Calculated properties

Compound  Symmetry  Method  Remark  Result
Cd1 P1 Te3  R-3, #148  rev-vdW-DF2  -  conventional cell volume (hexagonal axes) 902.1 Å³; number of atoms in the cell 30
Hg4 Mg1 S5  I-4m2, #119  PBEsol  -  cell volume V 497.5 Å³; number of atoms in the cell 20; volume per atom 24.87 Å³
HfZrTaNbSn2  Aem2  r2SCAN  -  unit cell volume 504.7 Å³; number of formula units Z 4; volume per atom 21.03 Å³
Ge1 Hf1 Te3  C2/m, #12  r2SCAN+rVV10  -  conventional cell volume (Z = 4) 609.2 Å³; volume per atom 30.46 Å³
Sc16PtGa6Al9  Fm-3m  r2SCAN  -  unit cell volume (128 atoms) 2418 Å³
Cd1 Ga3 La1  F222, #22  PBEsol  doubtful: it relaxed to a cell whose proportions differ from the given one's by over 8%  unit-cell volume 415.4 Å³; number of atoms in the cell 20
NaMn3O4  Pc  r2SCAN  -  unit cell volume (Z = 2) 207.5 Å³; volume per atom 12.97 Å³
3R-LaCuO2  -  PBEsol  -  cell volume V (hexagonal axes) 212.1 Å³; number of atoms in the cell 12
silicon(IV) oxide (SiO2)  P6322, #182  BLYP  -  conventional cell volume (12 atoms) 193.7 Å³; volume per atom 16.14 Å³
hcp Sc  P63/mmc  LDA  -  cell volume V (2 atoms) 44.98 Å³
Ge5 Si3  Cm, #8  optB88-vdW  -  unit cell volume 361.2 Å³; number of atoms in the cell 16
B20-type manganese monogermanide  -  PET-OMat-S (machine-learned potential)  -  unit cell volume (Z = 4) 109.2 Å³
Al1 In1 N4 Sc1 Y1  P2/m, #10  WC  -  unit cell volume 93.47 Å³; number of formula units Z 1; volume per atom 11.68 Å³
Be3HgO4  Amm2  PBE  -  unit cell volume (Z = 2) 162.0 Å³; volume per atom 10.12 Å³
MnCo  P-6m2  SevenNet-l3i5 (machine-learned potential)  -  conventional cell volume 20.68 Å³; number of formula units Z 1
Co2 Ge1 Ni2 Si3  Pm, #6  PBE  -  unit-cell volume 98.93 Å³; number of formula units Z 1
AlP3O9  P-3c1  r2SCAN  -  volume of the conventional unit cell (78 atoms) 962.5 Å³
Zr4W  I4/m  r2SCAN  -  cell volume V (Z = 2) 216.3 Å³
B2 Ir5 Mg2 Si1  P4/mbm, #127  r2SCAN  -  unit-cell volume 251.8 Å³; number of atoms in the cell 20
Cu1 Pt1  P4/mmm, #123  PET-OMat-S (machine-learned potential)  -  conventional cell volume 27.63 Å³; number of formula units Z 1
scandium oxide fluoride (ScOF)  C2/m, #12  HSE06  -  unit cell volume 346.1 Å³; number of formula units Z 8
B1 Ga2 P3  P3m1, #156  r2SCAN  -  volume of the conventional unit cell 104.0 Å³; number of atoms in the cell 6; volume per atom 17.34 Å³
Hf1 Te4  P4/mcc, #124  BEEF-vdW  -  unit-cell volume (10 atoms) 326.7 Å³
Al1 In3 P4  Cm, #8  r2SCAN  -  unit-cell volume 388.7 Å³; number of atoms in the cell 16